cubic La$_2$O$_3$(110) covered by Ca$_3$WO$_6$(10$\bar{1}$) by r²SCAN+rVV10 -> work of separation per unit area 1.51 J/m2, shortest interfacial contact distance 1.93 angstrom, interface dipole potential step ΔV 1.83 eV
PdCu$_2$Ge [Fmmm, #69] by HSE06 -> calculated bandgap 0.0 eV
Fe2P-type Pd$_2$Ge by vdW-DF-cx -> average volume per atom 15 A^3/atom
ZnSr$_2$As [Amm2, #38] by r²SCAN+rVV10 -> elastic modulus c$_{44}$ 23.7 GPa, elastic modulus c$_{55}$ 29.4 GPa, elastic modulus c$_{66}$ 41.1 GPa
MgAg$_2$O$_4$ [I4$_1$/a, #88] by r2SCAN -> ⟨q$_{Bader}$⟩(Ag) 1.12 e, ⟨q$_{Bader}$⟩(Mg) 1.78 e, ⟨q$_{Bader}$⟩(O) -1.01 e
α-PbO2-type germania by r2SCAN -> electron effective mass m$_n$* (density of states) 0.25 m₀, effective density of states in the conduction band at 300 K 3.1e+18 per cm³, energy of the next conduction band above the lowest one 3.84 eV, hole mass 2.3 m₀, m$_{dh}$* 4.8 m₀, effective density of states for holes at T = 300 K 2.7e+20 per cm³
Ru$_2$YSi$_2$ [I4/mmm, #139] by r2SCAN -> plasma frequency 4.7 eV, rms Fermi velocity √⟨v_F²⟩ 0.58 ×10⁶ m/s, Allen–Dynes logarithmically averaged phonon energy 21 meV, α²F(ω)/ω-weighted RMS phonon energy 27 meV, λ⟨(ħω)²⟩ 210 meV², median phonon energy weighted by α²F(ω)/ω 18 meV
K6O3F [P21/m] by HSE06 -> calculated E$_g$ (one spin channel) 3.50 eV
CuCaO$_2$ [Cmmm, #65], (1 1 1) surface plane, top layer O, then CaCu, O and CaCu and, on the other side, top layer O, then O and CaCu by r2SCAN -> average surface energy of the two slab faces 0.98 J/m2, energy of occupied surface states above the valence band maximum 0.40 eV, surface LUMO depth below the bulk conduction band minimum 0.25 eV, azimuthally averaged mean surface stress (tensile > 0) 1.0 N/m
wurtzite beryllium sulphide by HSE06 -> calculated bandgap 4.6 eV [measured: BeS (F-43m): band gap = 5.5 eV]
AgAuTeSe3 [P21/m] by HSE06 + SOC -> intrinsic conductivity normalised by the relaxation time τ at 300 K 0.0053 ×10¹⁸ per Ω m s, intrinsic conductivity normalised by the relaxation time τ at 600 K 0.22 ×10¹⁸ per Ω m s, intrinsic conductivity normalised by the relaxation time τ at 900 K 1.1 ×10¹⁸ per Ω m s
CuAgCs$_2$Cl$_4$ [Fddd, #70] by r²SCAN+rVV10 shifted to the HSE06 gap -> n$_∞$ 1.72, ε$_∞$ 2.97, index of refraction at 589 nm 1.75, birefringence Δn at long wavelengths 0.035, birefringence (λ = 589 nm) 0.036, ν$_d$ 39
Sc6Ir5Pd [Cmmm], 193Ir Mössbauer spectrum by r2SCAN -> site-averaged isomer shift δ$_{IS}$ (rel. to Ir metal) 1.27 mm/s
Y3Co2Ga [P4/mmm], -1.5% biaxial strain in the (001) plane by AM05 (remark: doubtful) -> net magnetic moment μ 0.1 μB per atom
Bi$_2$Mg$_2$Ba [I4/mmm, #139], (0 0 1) surface plane, top layer half a layer of Ba, then Bi, from the bulk band edges by r²SCAN+rVV10 -> valence band maximum below the vacuum level 2.0 eV
HfSnF$_6$ [Fm$\bar{3}$m, #225] by GLLB-SC -> CBM effective mass 0.98 m₀
YSbSe$_3$ [P2$_1$/m, #11] by HSE06 + SOC -> intrinsic carrier concentration at 600 K 3e+14 per cm³, intrinsic carrier concentration at 900 K 3.3e+16 per cm³
CaVAs$_2$O$_8$ [C2/m, #12] by r²SCAN+U -> elastic modulus c$_{11}$ 101 GPa, elastic modulus c$_{12}$ 55.8 GPa, elastic modulus c$_{13}$ 31.3 GPa, elastic modulus c$_{22}$ 221 GPa, elastic modulus c$_{23}$ 54.8 GPa, elastic modulus c$_{33}$ 107 GPa
rubidium azide (RbN$_3$) [P4/mmm, #123], fixed KN$_3$ cell by HSE06+BSE -> E$_b$ (lowest direct exciton) 2.736 eV
Ir$_3$Rb$_2$CsS$_6$ [Cm, #8], +1% equibiaxial strain in (001) by HSE06 -> frequency of the lowest Γ-point optical mode (negative values denote imaginary frequencies) 69.83 cm-1
TmNiSb(110) covered by Si$_3$Ge(112) [diamond structure (110)] by r²SCAN+rVV10 -> work of separation per unit area 2.17 J/m2, shortest interfacial contact distance 2.27 angstrom, interface dipole potential step ΔV 1.29 eV
Sn$_5$Ir$_6$B$_2$ [P$\bar{6}$2m, #189] by HSE06 + SOC -> relaxation-time-normalized electrical conductivity of the undoped crystal parallel to the a axis at 300 K 150 ×10¹⁸ per Ω m s, relaxation-time-normalized electrical conductivity of the undoped crystal parallel to the a axis at 600 K 150 ×10¹⁸ per Ω m s, relaxation-time-normalized electrical conductivity of the undoped crystal parallel to the a axis at 900 K 150 ×10¹⁸ per Ω m s, intrinsic σ/τ along c at 300 K 260 ×10¹⁸ per Ω m s, intrinsic σ/τ along c at 600 K 270 ×10¹⁸ per Ω m s, intrinsic σ/τ along c at 900 K 270 ×10¹⁸ per Ω m s
GaAu$_2$NiO$_6$ [C2/c, #15], T = 300 K by r²SCAN+U -> frequency below which phonons contribute 50% of κ$_L$ in 100 nm grains 78 cm-1, frequency below which phonons contribute 90% of κ$_L$ in 100 nm grains 165 cm-1
InMg$_2$La$_3$ [Cmmm, #65] by r2SCAN -> elastic modulus c$_{44}$ 35.7 GPa, elastic modulus c$_{55}$ 38.7 GPa, elastic modulus c$_{66}$ 8.3 GPa